First-principles data

Ni$_3$Fe in Pmmn, #59 by PBE -> volume of the unit cell (Z = 2) 88.77 Å³, volume per atom 11.10 Å³
Mg$_2$La$_2$Ag$_2$SiGe$_3$ in C2, #5 by r2SCAN -> volume of the unit cell 424.5 Å³, number of formula units Z 2, volume per atom 21.22 Å³
Pt4SeS3O16 in Imm2 by HSE06 -> volume of the unit cell (Z = 2) 560.8 Å³, volume per atom 11.68 Å³
SrSc$_2$TiO$_6$ in R32, #155 by MACE-MPA-0 (machine-learned potential) -> volume of the unit cell (hexagonal axes) 388.8 Å³, number of formula units Z 3, volume per atom 12.96 Å³
Y$_2$Zn$_{15}$Al$_2$ in R$\bar{3}$m, #166 by r2SCAN -> volume of the unit cell (hexagonal axes, 57 atoms) 889.8 Å³
TiTaN$_3$ in Pcca, #54 by r2SCAN -> volume of the unit cell (80 atoms) 885.6 Å³
KBaUTe3 in C2/m by PBE -> volume of the unit cell 943.0 Å³, number of formula units Z 4, volume per atom 39.29 Å³
YZnPO in R$\bar{3}$m, #166 by r2SCAN+rVV10 -> volume of the unit cell (hexagonal axes) 390.5 Å³, number of formula units Z 6, volume per atom 16.27 Å³
InBNP in P3m1, #156 by rev-vdW-DF2 -> volume of the unit cell (Z = 2) 110.5 Å³, volume per atom 13.82 Å³
ReCr$_2$O$_6$ in P4$_2$/mnm, #136 by r2SCAN -> volume of the unit cell 183.8 Å³, number of formula units Z 2, volume per atom 10.21 Å³
Ti$_4$CrPt$_3$ in P4/mmm, #123 by PBEsol -> volume of the unit cell 117.4 Å³, number of formula units Z 1
TiCrH in Amm2, #38 by MACE-MPA-0 (machine-learned potential) -> volume of the unit cell 59.59 Å³, number of atoms in the cell 6
KRbAl$_2$O$_4$ in I$\bar{4}$, #82 by MS1 -> volume of the unit cell 244.1 Å³, number of formula units Z 2
LaTa$_8$C$_8$ in Cmmm, #65 by r2SCAN -> volume of the unit cell (34 atoms) 477.7 Å³, volume per atom 14.05 Å³
Ir$_2$Sn in Pnma, #62 by r2SCAN -> volume of the unit cell 192.4 Å³, number of formula units Z 4
Ce3Ni6Al14Ge6 in P-3m1 by r2SCAN -> volume of the unit cell 513.0 Å³, number of atoms in the cell 29